Simulation summary

Crystal  Space group  System  Theory  Remark  Result
Y2InGaN4  Amm2, #38  -  r2SCAN  -  calculated E_gap 0.77 eV
MgSc2O(11-20) slab  R3m, #160  9.6 Å thick film  LDA  -  WF 3.20 eV
ScIrSi  Pnma, #62  -  the bands' velocities (r2SCAN, with PBEsol's spin-orbit correction)  -  ħω_p (r2SCAN, incl. any SOC correction) 1.76 eV
Ti2TaC2N  P-3m1, #164  neutral Ta monovacancy, 24-atom simulation cell, with respect to the elemental phases  OFR2  doubtful: it includes the strain energy of another functional's geometry  E_f 5.39 eV
Pd5InSe  P4/mmm, #123  -  r2SCAN  -  compression modulus 145 GPa
Cs6Po2O  P-3m1, #164  -  r2SCAN+rVV10  -  mn* parallel to the (001) plane 0.35 m_e; effective electron mass in the c direction 0.30 m_e
PtTiTe3S  P3m1, #156  fixed PtPdTe3S cell  rVV10  without LO-TO splitting  highest Γ-point phonon frequency 217 cm^-1
Ba3Ir4Si16  I4/mmm, #139  -  r2SCAN  -  unscreened Drude plasma energy 3.32 eV; lowest of the three principal unscreened plasma energies 2.99 eV; lowest plasmon energy 15.45 eV; plasmonic quality factor −ε1/ε2 at 633 nm 0.08; solar energy absorption of an opaque layer 41 %; visible light transmittance of a 10 nm film 31 %
C10H12Cl2CuN4O2  P-1  -  r2SCAN+rVV10 shifted to the HSE06 gap  -  refractive index n at 38° from [100] (λ = 589 nm) 1.64; refractive index at 589 nm for light polarized at 25° to b 2.02; refractive index (589 nm, 33° from c) 2.45
α-trimagnesium diantimonide(01-11) slab  -  Sb-terminated, with Mg beneath  r2SCAN+rVV10  -  specific surface energy 0.71 J m⁻²
Cs2TlPO4  Imm2  -  PBEsol  -  median of the optical transition energies 9.184 eV
CaB2C  P4_2/mbc, #135  -  r2SCAN  -  CIELAB lightness L* 58; a* value 2; CIELAB b* 2; CIELAB chroma 3